## Zr₅Au₃ (#123)
DFT-LDA results
volume of the unit cell: 157.3 Å³
number of formula units Z: 1
volume per atom: 19.66 Å³

## KNa₂N₉ (#12)
PET-OMat-S (machine-learned potential) results
volume of the conventional unit cell (Z = 2): 407.2 Å³

## SnBi3AsS7 (Cm)
PET-MAD-S 1.6 (machine-learned potential) results
unit cell volume (Z = 2): 624.0 Å³

## Ba₂HgAl₂O₆ (#166)
MACE-MPA-0 (machine-learned potential) results
cell volume V (hexagonal axes): 576.0 Å³
number of atoms in the cell: 33
volume per atom: 17.46 Å³

## GdIn₂O₄ (#8)
r2SCAN meta-GGA results
conventional cell volume (Z = 18): 1871 Å³
volume per atom: 14.85 Å³

## LiPO3 (R-3c)
MACE-MPA-0 (machine-learned potential) results
conventional cell volume (hexagonal axes, 30 atoms): 336.4 Å³

## ordered In₀.₅Ga₀.₅Te (#23)
DFT-LDA results
unit cell volume: 451.7 Å³
number of atoms in the cell: 16

## Cd₃PbS₄ (#38)
AM05 results
volume of the unit cell (16 atoms): 441.2 Å³

## WC-type ZrSe (P-6m2)
rMS-RPBEl results
unit cell volume (Z = 1): 40.08 Å³

## Zr₃ZnGa₃ (#12)
r2SCAN meta-GGA results
cell volume: 513.5 Å³
number of atoms in the cell: 28

## Rb₄VS₄ (#215)
GGA-PBE results
cell volume (9 atoms): 301.7 Å³
volume per atom: 33.52 Å³

## Sn₂Pb₃Se₃Te₂ (#166)
PET-MAD-S 1.6 (machine-learned potential) results
cell volume (hexagonal axes): 926.4 Å³
number of formula units Z: 3

## K2In2Al3F13 (P-1)
r²SCAN+rVV10 results
unit cell volume (40 atoms): 555.2 Å³

## BaSrAgBi (#216)
AM05 results
volume of the unit cell (Z = 4): 545.8 Å³
volume per atom: 34.11 Å³

## BaPtGa (#194)
SevenNet-l3i5 (machine-learned potential) results
cell volume V (Z = 2): 165.9 Å³

## CaZn₂Ga (#38)
r2SCAN meta-GGA results
unit-cell volume: 302.2 Å³
number of atoms in the cell: 16
volume per atom: 18.89 Å³

## PbAl₂ZrO₆ (#44)
GGA-PBEsol results
unit cell volume (Z = 2): 210.0 Å³

## VTaGe (#139)
MACE-MPA-0 (machine-learned potential) results
cell volume (Z = 4): 198.4 Å³

## Zr₆CN₂ (#162)
r2SCAN meta-GGA results
volume of the unit cell (9 atoms): 150.4 Å³
volume per atom: 16.71 Å³

## TlBiS2 (P63/mmc)
SevenNet-0 (machine-learned potential) results
volume of the unit cell: 223.0 Å³
number of atoms in the cell: 8

## CsKPdCl4 (Pmmm)
HISS results
volume of the unit cell (Z = 1): 236.7 Å³

## ordered CdS₀.₂₅Te₀.₅Se₀.₂₅ (#25)
Stillinger-Weber (force field) results
unit cell volume (8 atoms): 239.4 Å³
volume per atom: 29.92 Å³

## TiRh₃ (#221)
r²SCANh results
cell volume V: 55.16 Å³
number of formula units Z: 1
volume per atom: 13.79 Å³

## Ti₃S (#167)
vdW-DF2 results
unit-cell volume (hexagonal axes, Z = 6): 435.0 Å³
volume per atom: 18.12 Å³